DFT results

Q: What does r²SCAN+U give for trigonal MgZnNiTi3O9 (space group P3)?
A: The energy above hull (E_hull) is 12 meV/atom and the theoretical density is 4.71 g/cm^3.

Q: What does r²SCAN+U give for orthorhombic Sr2La2MgMnO8 (space group Pmm2)?
A: The energy above hull (E_hull) is 0.0 meV/atom and the theoretical density is 5.91 g/cm^3.

Task: estimate the r²SCAN result for cubic Ba2ZrTiO6 (space group Fm-3m).
Answer: energy above hull (E_hull) 1 meV/atom, cohesive energy 6.65 eV per atom and theoretical density 6.16 g/cm^3

Q: What does r²SCAN+U+rVV10 give for monoclinic V3OF11 (space group Pc)?
A: The energy above hull (E_hull) is 2 meV/atom and the theoretical density is 3.46 g/cm^3.

Q: What does r²SCAN+rVV10 give for monoclinic RbTlAgCl6 (space group C2)?
A: The energy above hull (E_hull) is 54 meV/atom, the cohesive energy is 2.70 eV per atom, the theoretical density is 3.66 g/cm^3 and the ΔEf with SOC is -1.112 eV per atom.

Task: estimate the r²SCAN+rVV10 result for rhombohedral LiGeF3 (space group R-3).
Answer: energy above hull (E_hull) 66 meV/atom, cohesive energy 4.31 eV per atom and theoretical density 3.34 g/cm^3

Experimentally, Bi2S3 (Pnma) has a cohesive energy of 1393.7 kJ/mol (298 K, standard enthalpy of atomisation). Experimentally, Bi2S3 (orthorhombic, Pnma) has a density of 6.78 g/cm³ (298 K) and a formation enthalpy of -143.1 kJ/mol (298 K).
Task: estimate the r²SCAN+rVV10 result for monoclinic Bi2S3 (bismuth(III) sulfide) (space group C2/m).
Answer: energy above hull (E_hull) 60 meV/atom, cohesive energy 3.26 eV per atom, theoretical density 6.33 g/cm^3 and ΔEf with SOC -0.272 eV per atom

Q: What does r²SCAN+rVV10 give for trigonal Ca2Al2Se5 (space group P-3m1)?
A: The energy above hull (E_hull) is 85 meV/atom, the cohesive energy is 4.35 eV per atom and the theoretical density is 3.79 g/cm^3.

Task: estimate the r²SCAN+rVV10 result for triclinic C5H9Al3FN2O12P3 (space group P-1).
Answer: energy above hull (E_hull) 91 meV/atom, cohesive energy 5.24 eV per atom and theoretical density 2.16 g/cm^3

Q: What does r²SCAN give for orthorhombic Hg2PO3F (mercury(I) monofluorophosphate) (space group Ibam)?
A: The energy above hull (E_hull) is 0.0 meV/atom, the cohesive energy is 3.63 eV per atom, the theoretical density is 6.66 g/cm^3 and the ΔEf with SOC is -1.668 eV per atom.

Task: estimate the r²SCAN+rVV10 result for Li2CaZrCl8 (space group P-1).
Answer: energy above hull (E_hull) 48 meV/atom, cohesive energy 4.11 eV per atom and theoretical density 2.38 g/cm^3

Task: estimate the r²SCAN+rVV10 result for triclinic C11H15N3OS (space group P-1).
Answer: energy above hull (E_hull) 166 meV/atom, cohesive energy 4.66 eV per atom and theoretical density 1.38 g/cm^3

Q: What does r²SCAN+rVV10 give for monoclinic Ba2SnS5 (space group P21/c)?
A: The energy above hull (E_hull) is 0.0 meV/atom, the cohesive energy is 4.43 eV per atom, the theoretical density is 4.27 g/cm^3 and the ΔEf with SOC is -1.514 eV per atom.

Q: What does r²SCAN+rVV10 give for rhombohedral Y7IrBr12 (space group R-3)?
A: The energy above hull (E_hull) is 3 meV/atom, the cohesive energy is 4.66 eV per atom, the theoretical density is 4.73 g/cm^3 and the ΔEf with SOC is -1.871 eV per atom.

Q: What does r²SCAN+rVV10 give for Rb2TiI4F2 (space group C2/m)?
A: The energy above hull (E_hull) is 48 meV/atom, the cohesive energy is 3.56 eV per atom, the theoretical density is 4.10 g/cm^3 and the ΔEf with SOC is -1.980 eV per atom.

Task: estimate the r²SCAN+rVV10 result for monoclinic TlHfS2Cl (space group P21/m).
Answer: energy above hull (E_hull) 7 meV/atom, cohesive energy 4.86 eV per atom, theoretical density 6.23 g/cm^3 and ΔEf with SOC -1.526 eV per atom

Q: What does r²SCAN+rVV10 give for monoclinic BaHfBr6 (space group C2/m)?
A: The energy above hull (E_hull) is 47 meV/atom, the cohesive energy is 4.12 eV per atom, the theoretical density is 4.89 g/cm^3 and the ΔEf with SOC is -1.889 eV per atom.

Task: estimate the r²SCAN+rVV10 result for tetragonal SrLa2Se4 (space group I-42d).
Answer: energy above hull (E_hull) 0.0 meV/atom, cohesive energy 5.41 eV per atom and theoretical density 5.97 g/cm^3

Task: estimate the r²SCAN+U result for FeTaO4 (space group P2/c).
Answer: energy above hull (E_hull) 0.0 meV/atom, theoretical density 7.61 g/cm^3 and ΔEf with SOC -2.590 eV per atom

Task: estimate the r²SCAN+U result for monoclinic Na2YPuO4 (space group P2/m).
Answer: energy above hull (E_hull) 20 meV/atom and theoretical density 6.36 g/cm^3

Task: estimate the r²SCAN result for monoclinic SrCaMgSi2O7 (space group P21).
Answer: energy above hull (E_hull) 11 meV/atom, cohesive energy 6.13 eV per atom and theoretical density 3.34 g/cm^3

Experimentally, UO2(NO3)2·6H2O (Cmc21) has a density of 2.807 g/cm³ and a formation enthalpy of -1.144 eV/atom (298 K).
Q: What does r²SCAN+rVV10 give for orthorhombic UO2(NO3)2·6H2O (space group Cmc21)?
A: The energy above hull (E_hull) is 0.0 meV/atom, the cohesive energy is 4.08 eV per atom, the theoretical density is 3.02 g/cm^3 and the ΔEf with SOC is -1.207 eV per atom.

Measurements on LiMnO2 (Pmmn) find a density of 4.2 g/cm³ (orthorhombic).
Q: What does r²SCAN+U give for LiMnO2 (space group Pmmn)?
A: The energy above hull (E_hull) is 10 meV/atom and the theoretical density is 4.23 g/cm^3.

Q: What does r²SCAN give for monoclinic Fr3ThF7 (space group Cm)?
A: The energy above hull (E_hull) is 4 meV/atom, the theoretical density is 5.90 g/cm^3 and the ΔEf with SOC is -3.622 eV per atom.

Measurements on Tl2CO3 (C2/m) find a density of 7.11 g/cm³ (monoclinic, 298 K) and a formation enthalpy of -700 kJ/mol, or -1.209 eV/atom (298 K).
Task: estimate the r²SCAN+rVV10 result for monoclinic Tl2CO3 (thallium(I) carbonate) (space group C2/m).
Answer: energy above hull (E_hull) 0.0 meV/atom, cohesive energy 4.74 eV per atom, theoretical density 7.60 g/cm^3 and ΔEf with SOC -1.188 eV per atom

Task: estimate the r²SCAN+rVV10 result for monoclinic Sr6RhAu (space group C2/m).
Answer: energy above hull (E_hull) 16 meV/atom, cohesive energy 2.95 eV per atom, theoretical density 4.00 g/cm^3 and ΔEf with SOC -0.283 eV per atom

Task: estimate the r²SCAN+U result for tetragonal LuCrO4 (space group I4122).
Answer: energy above hull (E_hull) 0.0 meV/atom and theoretical density 6.39 g/cm^3

Q: What does r²SCAN give for monoclinic Na2MnRh2Se6 (space group C2/m)?
A: The energy above hull (E_hull) is 23 meV/atom, the cohesive energy is 3.66 eV per atom and the theoretical density is 5.34 g/cm^3.

Task: estimate the r²SCAN+rVV10 result for monoclinic KTlZnI4 (space group P21/m).
Answer: energy above hull (E_hull) 6 meV/atom, cohesive energy 2.52 eV per atom, theoretical density 4.95 g/cm^3 and ΔEf with SOC -0.947 eV per atom

Task: estimate the r²SCAN result for monoclinic Na3CeSb2S6 (space group C2/m).
Answer: energy above hull (E_hull) 39 meV/atom, cohesive energy 3.70 eV per atom, theoretical density 3.79 g/cm^3 and ΔEf with SOC -1.191 eV per atom

Task: estimate the r²SCAN+rVV10 result for monoclinic MoO2Br2 (molybdenum dibromide dioxide) (space group Cc).
Answer: energy above hull (E_hull) 0.0 meV/atom, cohesive energy 4.35 eV per atom and theoretical density 4.27 g/cm^3

Q: What does r²SCAN give for pyrochlore yttrium pyrogermanate (space group Fd-3m)?
A: The energy above hull (E_hull) is 0.0 meV/atom, the cohesive energy is 6.12 eV per atom and the theoretical density is 5.93 g/cm^3.